Simulation summary

Calculations on MgZnTi2O6 (R3) with r2SCAN yield a C11 of 346 GPa, a C12 of 160 GPa, a C13 of 102 GPa, a C33 of 278 GPa, a C44 of 64.7 GPa and a C14 of 18.0 GPa.
Calculations on Y₆GaSi₂ (Immm) with r2SCAN yield a C11 of 110 GPa, a C12 of 36.8 GPa, a C13 of 41.1 GPa, a C22 of 111 GPa, a C23 of 43.7 GPa and a C33 of 99.5 GPa.
With r2SCAN+rVV10, we obtain for C15H13N3O2 (P-1) a C11 of 16.5 GPa, a C12 of 6.6 GPa, a C13 of 4.6 GPa, a C22 of 29.2 GPa, a C23 of 8.7 GPa and a C33 of 33.6 GPa.
With r2SCAN, we obtain for GaCr₃S₅ (P1) a C45 of -0.4 GPa, a C46 of -0.9 GPa and a C56 of 3.4 GPa.
With r2SCAN, we obtain for Sc₃O₂Se₂ (C2/m) a C46 of -9.7 GPa.
Calculations on EuRu₂As₂ (I4/mmm) with r2SCAN yield a C11 of 218 GPa, a C12 of 85.8 GPa, a C13 of 55.5 GPa, a C33 of 63.3 GPa, a C44 of 42.2 GPa and a C66 of 99.7 GPa.
Calculations on AgSeS (P2/m) with r2SCAN yield a C11 of 101 GPa, a C12 of 46.4 GPa, a C13 of 60.1 GPa, a C22 of 65.7 GPa, a C23 of 48.1 GPa and a C33 of 67.7 GPa.
Calculations on C₁₂H₂₆Br₂CaN₆O₈ (P1̄) with r2SCAN+rVV10 yield a C11 of 34.2 GPa, a C12 of 10.3 GPa, a C13 of 12.1 GPa, a C22 of 23.7 GPa, a C23 of 12.1 GPa and a C33 of 44.1 GPa.
With r2SCAN, we obtain for VSbO₄ (P2₁/c) a C46 of -53.1 GPa.
Calculations on Ba₃As₄ (Fdd2) with r2SCAN+rVV10 and r2SCAN yield a C44 of 19.4 GPa, a C55 of 16.5 GPa and a C66 of 24.4 GPa.
With r2SCAN, we obtain for Ca₂Ag₂Ge (C2/c) a C11 of 89.8 GPa, a C12 of 38.1 GPa, a C13 of 46.1 GPa, a C22 of 71.3 GPa, a C23 of 50.3 GPa and a C33 of 68.4 GPa.
With r2SCAN, we obtain for LaGa₂Al (Amm2) a C44 of 32.4 GPa, a C55 of 65.4 GPa and a C66 of 56.6 GPa.
With r2SCAN, we obtain for Nb₂NiGe (P2₁/m) a C11 of 348 GPa, a C12 of 143 GPa, a C13 of 138 GPa, a C22 of 291 GPa, a C23 of 156 GPa and a C33 of 263 GPa.
With r2SCAN, we obtain for Be₄TeO₇ (F4̄3m) a C11 of 319 GPa, a C12 of 142 GPa and a C44 of 152 GPa.
Calculations on Mg₈RuGa₂ (C2/m) with r2SCAN yield a C11 of 92.6 GPa, a C12 of 18.4 GPa, a C13 of 27.8 GPa, a C22 of 109 GPa, a C23 of 35.6 GPa and a C33 of 98.8 GPa.
Calculations on CaMg₆Ag₄ (P6̄m2) with r2SCAN yield a C11 of 69.9 GPa, a C12 of 47.5 GPa, a C13 of 40.3 GPa, a C33 of 70.0 GPa and a C44 of 23.6 GPa.
With r2SCAN, we obtain for Zr4Pd2N (Fd-3m) a C11 of 259 GPa, a C12 of 117 GPa and a C44 of 55.4 GPa.
With r2SCAN, we obtain for PdPt₂F₉ (C2) a C11 of 54.0 GPa, a C12 of 5.4 GPa, a C13 of 38.5 GPa, a C22 of 24.2 GPa, a C23 of 14.1 GPa and a C33 of 77.4 GPa.
Calculations on LaGaBi₂ (P4/mmm) with r2SCAN+rVV10 yield a C11 of 69.5 GPa, a C12 of 48.5 GPa, a C13 of 49.4 GPa, a C33 of 77.2 GPa, a C44 of 30.7 GPa and a C66 of 18.8 GPa.
Calculations on ordered Zr₀.₅Ti₁.₅Co (Cmcm) with r2SCAN yield a C11 of 220 GPa, a C12 of 134 GPa, a C13 of 87.2 GPa, a C22 of 203 GPa, a C23 of 74.5 GPa and a C33 of 257 GPa.
With r2SCAN, we obtain for MnNi₅Zn₆ (Immm) a C44 of 116 GPa, a C55 of 73.7 GPa and a C66 of 111 GPa.
With r2SCAN, we obtain for MoCo₂Zn₂ (Cmmm) (remark: elastically unstable) a C11 of 231 GPa, a C12 of 112 GPa, a C13 of 54.8 GPa, a C22 of 186 GPa, a C23 of 87.6 GPa and a C33 of 199 GPa.
With r2SCAN, we obtain for Ti₇SiN₈ (Fm3̄m) a C11 of 601 GPa, a C12 of 135 GPa and a C44 of 147 GPa.
With r2SCAN+rVV10 and r2SCAN, we obtain for C₁₁H₁₀Cl₂N₄OZn (Fdd2) a C44 of 6.9 GPa, a C55 of 4.4 GPa and a C66 of 4.4 GPa.